Computed values

vdW-DF3-opt2 gives L12 AuCu3 in Pm-3m a unit cell volume (4 atoms) of 52.14 Å³.
r²SCAN+SOC gives Ag1 F6 Pb1 Rb1 in #149 a unit cell volume (Z = 1) of 184.5 Å³ and a volume per atom of 20.50 Å³.
PBEsol gives Ba2 In1 Nb1 O6 in #123 a unit cell volume of 142.4 Å³ and a number of atoms in the cell of 10.
PBEsol predicts that Si1 Ta1 Zr1 in #129 has a unit cell volume of 106.5 Å³ and a number of formula units Z of 2.
LDA predicts that C1 In1 Mn3 in #221 has a unit cell volume (5 atoms) of 55.75 Å³.
HSE06 predicts that F1 Li7 N2 in #160 has a unit cell volume (hexagonal axes, 30 atoms) of 292.2 Å³.
SevenNet-l3i5 (machine-learned potential) gives GeSiO4 in F-43m a unit cell volume of 459.5 Å³ and a number of atoms in the cell of 24.
r2SCAN predicts that Al2 Fe1 Mn1 in #123 (remark: doubtful: it relaxed to a cell whose proportions differ from the given one's by over 8%) has a unit cell volume (4 atoms) of 53.19 Å³.
PET-OMat-S (machine-learned potential) predicts that Mo1 Zr7 in #139 has a unit cell volume (16 atoms) of 348.3 Å³ and a volume per atom of 21.77 Å³.
HSE06 predicts that Li2 Rb2 Se1 Te1 in #74 has a unit cell volume (24 atoms) of 713.0 Å³.
MACE-MPA-0 (machine-learned potential) predicts that PtSi in P213 has a unit cell volume of 118.7 Å³ and a number of formula units Z of 4.
HSE06 predicts that Mn2 Np1 Si2 in #139 (remark: doubtful) has a unit cell volume of 183.4 Å³, a number of formula units Z of 2 and a volume per atom of 18.34 Å³.
PBEsol predicts that Ba1 Ca1 Co5 Ge4 in #8 has a unit cell volume of 374.3 Å³ and a number of atoms in the cell of 22.
PBE gives Rh3 Sb4 in #12 a unit cell volume (Z = 2) of 293.9 Å³.
MACE-MPA-0 (machine-learned potential) predicts that K2 Nb1 O6 V1 in #225 has a unit cell volume (Z = 4) of 494.4 Å³.
PBEsol gives δ-Ni2Al3 in P-3m1 a unit cell volume (5 atoms) of 67.42 Å³.